HSE06 run on Na3BI6 (space group C2/m) finished: theoretical smallest direct band-gap energy Eg,dir = 3.17 eV
r2SCAN run on orthorhombic LaAgOS (space group Cmme) finished: min. optical phonon freq. at Γ (imag. as negative) = 22.16 cm^-1
HSE06 run on cubic CdTe, (Ag_Cd + P_Te) complex (remark: the host may rearrange around Ag_Cd–P_Te(0); a lower state of Ag_Cd–P_Te(+1) may be missing) finished: metastable (0/1+) defect level above the top of the valence band = 0.13 eV, metastable donor ionization energy (0/1+) = 1.38 eV
r2SCAN+rVV10 run on Cs2MnSiS4 (space group Fddd) finished: maximum sphere-projected spin moment = 4.10 Bohr magnetons
r2SCAN+U run on trigonal Rb3Zn2VF9 (space group P-3m1) finished: zz component of the Zn electric-field-gradient tensor in its principal axis system = 0.043 ×10²¹ V/m², η of the EFG at Zn = 0.00, magnitude of CQ(Zn) = 0.126 MHz, highest NQR transition frequency for Zn = 0.038 MHz, zz component of the V electric-field-gradient tensor in its principal axis system = -0.021 ×10²¹ V/m², η of the EFG at V = 0.00
r2SCAN run on rhombohedral Sc4Rh2PdAu (space group R-3m) finished: real dielectric function ε1(633 nm) = -6.1, dielectric loss factor ε″ at 633 nm wavelength = 8.6
r2SCAN+U+rVV10 run on hexagonal Mn(OH)Br (space group P63mc) finished: magnitude of CQ(O) = 5.95 MHz, highest NQR transition frequency for O = 1.79 MHz, zz component of the H electric-field-gradient tensor in its principal axis system = 4.07 ×10²¹ V/m², η of the EFG at H = 0.00, magnitude of CQ(H) = 0.281 MHz, highest NQR transition frequency for H = 0.211 MHz
r2SCAN+rVV10 run on film of cubic LaMg (100) on tetragonal Ba4As2O (001) (remark: this method failed a lab check: work of separation) finished: interface separation energy = 0.830 J m-2
r2SCAN with HSE06 band edges run on tetragonal BaSrCu2Se2F2 (space group P4mm), V_Sr, under the most favorable growth conditions for the defect (remark: further charges may be stable) finished: formation energy E_f of the defect with charge -2 for a Fermi level at the top of the valence band = 2.63 eV
r2SCAN run on tetragonal Ca2Rh3IrGe4 (space group P-4m2) finished: average volume of calcium atoms by Bader partitioning = 13.4 Å3, average volume of rhodium atoms by Bader partitioning = 19.5 Å3, average volume of iridium atoms by Bader partitioning = 22.2 Å3, average volume of germanium atoms by Bader partitioning = 17.9 Å3
WC run on tetragonal AuInGeS4 (space group I-4) finished: formation energy from the elements = -0.32 eV atom⁻¹
WC run on orthorhombic Pt2Cu3Ni3 (space group Fmmm) (remark: doubtful: it includes the strain energy of another functional's geometry) finished: mixing energy relative to PtNi3 and PtCu3 in the Pm-3m structure = 42.01 meV per atom
r2SCAN run on YPd3Au4 (space group Immm) finished: bulk modulus K = 144 GPa
r2SCAN+rVV10 with HSE06 band edges run on SiC (110) [F-43m] with an orthorhombic SrSn (010) overlayer (remark: this method failed a lab check: a barrier's change between two metals on one substrate) finished: n-type barrier height = 0.37 eV, p-type barrier height = 1.86 eV
r2SCAN run on orthorhombic Mg3In3Sn2 (space group Pmmm) finished: small-sphere absorption in water over the 400–700 nm range = 6.0 μm²/μm³, small-sphere absorption in water over the 700–1350 nm range = 1.6 μm²/μm³
HSE06 + SOC run on Sn0.125Ge0.875/Si0.78125Ge0.125Sn0.09375 heterojunction, pseudomorphic on Ge0.96875Sn0.03125(001) finished: valence-band edge of the first layer above that of the second layer = 0.553 eV, theoretical band gap Eg of the second layer = 0.549 eV
r2SCAN run on monoclinic NpTaO5 (space group C2/c) finished: conduction-band effective mass = 3.80 m_e
optB88-vdW run on 2H-AlN finished: bulk modulus K = 197 GPa [measured: bulk modulus = 210.1 GPa (wurtzite, Brillouin scattering)]
r2SCAN run on orthorhombic SrPdPt2O6 (space group Cmmm) finished: elastic constant C44 = 35.7 GPa, elastic constant C55 = 40.4 GPa, elastic constant C66 = 81.1 GPa
r2SCAN run on orthorhombic DyTaN2 (111) (space group Pnma) finished: workfunction = 3.20 eV
r2SCAN run on KIrS2 (space group P-3m1) finished: net spin moment = 0.00 μB per atom
r2SCAN+rVV10 run on Pb6SeS5 (space group C2/m) finished: formation energy from the elements = -0.67 eV atom⁻¹
r2SCAN+rVV10 run on InGa3As4 (space group P-43m) finished: energy above the hull (EAH) = 20 meV per atom, cohesive energy per atom = 3.40 eV atom⁻¹, ρ_calc = 5.43 g/cm^3
r2SCAN run on Pd2PtGe (space group P4/mmm) finished: number of 4d electrons per palladium atom in filled states = 9.3, mean energy of the filled palladium 4d states measured from the Fermi level = -3.12 eV, number of 5d electrons per platinum atom in filled states = 9.0, mean energy of the filled platinum 5d states measured from the Fermi level = -3.37 eV, number of 4s electrons per germanium atom in filled states = 1.5, mean energy of the filled germanium 4s states measured from the Fermi level = -8.86 eV
r2SCAN run on tetragonal TiNbGe2Sb2 (space group P4mm) finished: number of 3d electrons per titanium atom in filled states = 3.1, mean energy of the filled titanium 3d states measured from the Fermi level = -1.68 eV, number of 4d electrons per niobium atom in filled states = 4.5, mean energy of the filled niobium 4d states measured from the Fermi level = -2.47 eV, number of 4s electrons per germanium atom in filled states = 1.3, mean energy of the filled germanium 4s states measured from the Fermi level = -8.89 eV
r2SCAN run on tetragonal LaRh5SbP2 (space group P4/mmm) finished: magnitude of CQ(Sb) = 48.2 MHz, highest NQR transition frequency for Sb = 14.5 MHz, zz component of the P electric-field-gradient tensor in its principal axis system = -4.41 ×10²¹ V/m², η of the EFG at P = 0.00
r2SCAN+rVV10 run on triclinic ZnGa2TeSe3 (space group P1), T = 300 K finished: lattice heat conductivity = 7.5 W/m-K, phonon thermal conductivity of the isotopically pure crystal = 7.7 W/m-K, phonon thermal conductivity κph in grains of size 100 nm = 3.8 W/m-K, lattice heat diffusivity = 4.8 mm²/s, heat capacity at constant volume (Cv) = 1.55 MJ/(m³ K), heat-capacity-weighted mean anharmonic linewidth relative to frequency (%) = 0.76
r2SCAN run on TaNb2Re3 (space group P-3m1), (10-14) surface finished: surface formation energy = 3.45 J m-2
r2SCAN run on monoclinic Pb(N3)Cl (space group P21/m) finished: formation energy from the elements = -0.14 eV atom⁻¹
PBEsol run on monoclinic Gd3RbTl2S6 (space group C2/m) finished: largest on-site spin moment = 6.922 Bohr magnetons
r2SCAN+DMFT at 600 K with a fixed double counting run on rhombohedral KTiTe2 (space group R-3m), double counting: fixed, bands: r2scan, kelvin: 600 finished: relative DMFT spectral weight of the magnetic ions at the poorer gap edge (taken as 0 for no gap or a gap set by a wide band) = 0.00 %
HSE06 run on ZnO (space group P63mc), C on O's site, site 2b at 1/3 2/3 0.96 finished: (3+/4+) defect level above the top of the valence band = 0.64 eV, (3+/4+) defect level below the bottom of the conduction band = 1.79 eV, acceptor ionization energy (1−/0) = 2.20 eV, (1−/0) defect level below the bottom of the conduction band = 0.24 eV